| Compound | Symmetry | Case | Theory | Result |
|---|---|---|---|---|
| Sc6Fe2In | Immm | - | r2SCAN meta-GGA | magnetisation μ_0M 0.082 T; degree of spin polarisation at the Fermi energy -5 % |
| Ti2TcBe | P4/mmm | (110) surface | r2SCAN meta-GGA | work function Φ 4.63 eV |
| Na₂LuMoO₄(PO₄) | Ibca, #73 | Na-site vacancy, at the defect's most favorable μ limit | r²SCAN with HSE06 band edges | energy of formation for net charge +2 with the electron chemical potential at the VBM 0.49 eV; energy of formation for net charge 0 with the electron chemical potential at the VBM 2.04 eV; energy of formation for net charge -1 with the electron chemical potential at the VBM 3.45 eV |
| Ba2CaMnO6 | C2/c | - | r²SCAN+U | Mn–O nearest-neighbor distance 1.86 angstrom; Ca–O nearest-neighbor distance 2.25 angstrom; Ba–O nearest-neighbor distance 2.86 angstrom |
| NpGa₂ | P6/mmm, #191 | - | PBEsol+SOC | magnetization M 1.05 μ_B/atom |
| Ag₃Mn(NO₃)F₆ | P1, #1 | - | HSE06 hybrid DFT | computed smallest valence-to-conduction band separation at the same k-point 3.11 eV |
| Ba₂Au₅Ge₂ | P4/mmm, #123 | - | r2SCAN meta-GGA | quadrupole asymmetry parameter for germanium 0.00 |
| ordered LaSe₀.₇₅S₀.₂₅At | Cm, #8 | - | rVV10 | harmonic average of the effective mass of holes over crystal directions 0.550 mₑ; G_VRH 9.78 GPa; E_VRH 26.08 GPa; maximum zone-centre vibrational frequency of the computational cell 231.6 cm⁻¹; enthalpy of mixing ΔH_mix from the R3̄m end members LaSAt and LaSeAt 5.175 meV atom⁻¹; ν_VRH 0.333 |
| Zn2(SeO3)Cl2 | P21/c | - | r²SCAN+rVV10 | hole density-of-states effective mass 7.1 mₑ; effective DOS N_v (T = 300 K) 4.7e+20 cm⁻³; energy offset between the first and second valence bands 0.00 eV |
| NaNdFeWO6 | P21 | - | r²SCAN+U | principal EFG component V_zz at the W site 14.7 ×10²¹ V/m²; quadrupole asymmetry parameter for tungsten 0.11 |
| TiIr/AlN(101̄0) Schottky junction | - | - | r2SCAN meta-GGA | interface energy 2.20 J m⁻² |
| Cd₂Si₂P₃Bi | C2, #5 | - | r2SCAN meta-GGA | mass per unit volume 5.088 g/cm3; ⟨d_NN⟩ 2.384 angstrom; lattice parameter a 12.23 angstrom; lattice constant b 5.834 angstrom; c lattice constant 6.005 angstrom; cell angle beta (conventional cell) 117.4 degrees |